- SnNiBa (C2/m): r²SCAN convex hull distance ΔE_hull 74 meV atom⁻¹, E_coh 3.81 eV atom⁻¹, total DOS at the Fermi energy 0.60 per eV per atom, bare electronic specific heat coefficient γ 4.23 mJ/(mol K²), mass density 6.22 g/cc, formation energy E_f calculated with spin–orbit coupling (SOC) -0.493 eV atom⁻¹
- VWMo2Se5Te3 (Pm), at 6 GPa: PBEsol+DMFT electronic specific heat coefficient 12.02 mJ/(mol K²)
- SrCu9Si4 (I4/mcm): r²SCAN convex hull distance ΔE_hull 0.0 meV atom⁻¹, E_coh 4.21 eV atom⁻¹, total DOS at the Fermi energy 0.16 per eV per atom, bare electronic specific heat coefficient γ 5.2 mJ/(mol K²), mass density 6.80 g/cc
- PdNiLaAs2 (I-4m2), (110) in-plane biaxial strain of +1.5%: PBEsol+DMFT electronic specific heat coefficient 5.040 mJ/(mol K²)
- SnNiCa (P4/nmm), -2% strain applied along the [001] axis: PBEsol+DMFT electronic specific heat coefficient 6.420 mJ/(mol K²)
- La2PdAu3Sn4 (P-4m2): r²SCAN convex hull distance ΔE_hull 20 meV atom⁻¹, E_coh 4.24 eV atom⁻¹, total DOS at the Fermi energy 0.43 per eV per atom, bare electronic specific heat coefficient γ 10.0 mJ/(mol K²), mass density 10 g/cc, formation energy E_f calculated with spin–orbit coupling (SOC) -0.723 eV atom⁻¹
- In2ZnAg4Ca (R-3m): r²SCAN convex hull distance ΔE_hull 94 meV atom⁻¹, E_coh 2.62 eV atom⁻¹, total DOS at the Fermi energy 0.34 per eV per atom, bare electronic specific heat coefficient γ 6.32 mJ/(mol K²), mass density 7.78 g/cc
- NiY3 (Pnma): r2SCAN+DMFT at 600 K with a fixed double counting magnetic-ion share of the DMFT DOS at the gap edge where that share is smaller (0 if gapless or if a wide band sets the gap) 0.00 %, electronic heat capacity coefficient by DMFT 8.56 mJ/(mol K²)
- Au8Pt4Y (I4/mmm): r²SCAN convex hull distance ΔE_hull 112 meV atom⁻¹, E_coh 4.42 eV atom⁻¹, total DOS at the Fermi energy 0.37 per eV per atom, bare electronic specific heat coefficient γ 11.4 mJ/(mol K²), mass density 16.96 g/cc, formation energy E_f calculated with spin–orbit coupling (SOC) -0.244 eV atom⁻¹
- Pt6SnZr (Fm-3m): r²SCAN average linear CTE at room temperature 10.70 ×10⁻⁶ K⁻¹, Gruneisen gamma at room temperature 3.009, Cp (300 K) 200.56 J/(mol K), entropy at 298.15 K 332.56 J/(mol K)
- Sr2PdNiAs4 (Pm): PBEsol+DMFT electronic specific heat coefficient 6.064 mJ/(mol K²)
- FeCoCuF6 (P42nm): r2SCAN+U heat capacity at 50 K and constant volume 35.1 J/(mol K), heat capacity at 100 K and constant volume 96.3 J/(mol K), heat capacity at 200 K and constant volume 167.4 J/(mol K), heat capacity at 298 K and constant volume 194.4 J/(mol K), heat capacity at 600 K and constant volume 216.0 J/(mol K), heat capacity at 1000 K and constant volume 221.4 J/(mol K)